Crystal & Symmetry & Theory & Result \\
\hline
TiRhPt & Imm2 & r2SCAN+SOC & volume 14.9 Å³/atom \\
Sr₂InTiS₅ & Cmc2₁, orthorhombic & r2SCAN & formation energy -1.72 eV/atom \\